Simulation summary

At the r2SCAN+rVV10 level, RbLiPbCl4 (P21/m) shows a mean Bader basin volume (Rb) of 28.5 Å³, a mean Bader basin volume (Li) of 3.3 Å³, a mean Bader basin volume (Pb) of 23.6 Å³ and a mean Bader basin volume (Cl) of 33.2 Å³.

At the r2SCAN meta-GGA level, Ni2RuIr (I-4m2) shows a field gradient's asymmetry (Ru) of 0.00.

According to r2SCAN with HSE06 band edges, Al_Ge in CaGeO3 (P-1) (site 2i at 0.48 0.44 0.81) (remark: further charges may be stable) has a transition level above valence band (+2/0) of 1.00 eV, a transition level below conduction band (+2/0) of 4.22 eV, a transition level above valence band (0/-1) of 1.32 eV and a transition level below conduction band (0/-1) of 3.90 eV.

According to r2SCAN+rVV10, Ir2P(111) [Fm-3m] on top of BaSe(100) [Fm-3m] has a shortest distance across of 2.51 Å and an interface dipole of 1.93 eV.

According to r2SCAN+rVV10, SrPdS2 (I41/amd) has a volume of 21.0 Å³/atom.

According to r2SCAN shifted to the HSE06 gap, SmP5O14 (P21/c) has a refractive index at 589 nm (at 29° from c) of 1.61, a refractive index at 589 nm (at 29° from a) of 1.61 and a refractive index at 589 nm (along b) of 1.63.

At the r2SCAN meta-GGA level, a disordered solid solution of Lu0.7Bi1.3Sn2O7 (Fd-3m) (remark: The cell didn't keep the structure that is given, since the atoms of one kind of site moved 0.27 Å together, so its values are those of a distorted form) shows a formation energy of -2.03 eV/atom.

According to GFN1-xTB (tight binding), 3R-MoS2 (R3m) (-2% uniaxial strain along [1-100]) (remark: doubtful: it relaxed to a cell whose proportions differ from the given one's by over 8%) has a lowest optical phonon at the zone centre (negative if imaginary) of 239.1 cm⁻¹.

According to HSE06 hybrid DFT, a nearest-neighbor Al_Si–C_i pair in diamond cubic Si (remark: Al_Si–C_i(+1) can rearrange into a lower defect; Al_Si–C_i can rearrange into a lower defect) has a binding energy (positive if they attract) (Fermi level at the valence band's top) of 1.36 eV.

At the PET-OMat-S (machine-learned potential) level, Ni2CuAl4 (I4/mmm) shows a bulk modulus of 106 GPa.

According to r2SCAN meta-GGA, Cu6Au (R-3m) has a states at Fermi level with spin-orbit coupling of 0.30 per eV per atom.

At the r2SCAN+rVV10 level, Rb2SrInSb2 (Ibam) shows an absorption of a small sphere in water (400 to 700 nm) of 11 μm²/μm³ and an absorption of a small sphere in water (700 to 1350 nm) of 4.4 μm²/μm³.

According to r2SCAN meta-GGA, Ca3Cu2O5 (Immm) has an energy above hull of 4 meV/atom, a cohesive energy of 5.08 eV/atom and a density of 4.49 g/cm³.

According to r2SCAN meta-GGA, Sr2BiRuO6 (C2/m) has a distance to the next valence band of its spin of 0.01 eV.

At the r2SCAN meta-GGA level, Pr3Si2O8Cl (C2/c) (remark: 4f levels left out) shows an energy above hull of 0.0 meV/atom and a density of 5.28 g/cm³.

At the HSE06 hybrid DFT level, SrCaCo(PO4)2 (P-1) shows an electronic permittivity of 2.81, a refractive index of 1.68, a birefringence of 0.036, a reflectance below the gap of 0.064 and an electronic polarisability of 14.7 Å³ per formula unit.